Simulation summary

With r²SCAN+U, we obtain for sodium vanadium oxide (NaV2O4) in C2/c a calculated band gap after filling with lithium of 1.10 eV.